hexagonal niobium tungsten aluminum carbide NbWAlC (space group P6_3mc); PBEsol; phonon-limited resistivity at 300 K 16.8 μΩ cm
tetragonal intermetallic Mg4Au3Bi (space group P4/mmm); r2SCAN; density 9.42 g/cm³; energy above competing phases 46 meV/atom; cohesive energy 2.90 eV/atom; states at Fermi level 0.29 per eV per atom
orthorhombic copper cadmium oxide Cu2CdO4 (space group Fddd); r2SCAN; density 5.81 g/cm³; energy above competing phases 103 meV/atom; cohesive energy 3.66 eV/atom
orthorhombic intermetallic LiCaTl (space group Pnma); r2SCAN; magnetic moment 0.00 μB per atom
LiBeP (space group P4/nmm); PBEsol (remark: without LO-TO splitting); highest zone-center phonon 627 cm⁻¹
tetragonal CeNiGeN (space group P4/nmm); r2SCAN; magnetic moment 0.00 μB per atom
tetragonal Na5LiO2Se (space group P4/mmm); r2SCAN; electronic permittivity 3.14; lowest optical vibration at Γ 103 cm⁻¹; highest vibration at Γ, with the longitudinal shift 828 cm⁻¹; lowest polar vibration 117 cm⁻¹; static birefringence 0.25
monoclinic Sr2Cd(CN)6 (space group C2); r2SCAN; magnetic moment 0.00 μB per atom
CsIr2Si2 (space group I4/mmm), (001) surface; PBE; work function 1.25 eV
triclinic Be3P4O13 (space group P1); r2SCAN; electronic permittivity 2.33; lowest optical vibration at Γ 60 cm⁻¹; highest vibration at Γ, with the longitudinal shift 1355 cm⁻¹
LiMnSe2 (space group P-6m2); PBE; density 4.21 g/cm³; energy above competing phases 146 meV/atom; cohesive energy 3.31 eV/atom; states at Fermi level 0.33 per eV per atom
monoclinic barium yttrium cobalt oxide BaYCo4O7 (space group Cm); r2SCAN+U; density 5.38 g/cm³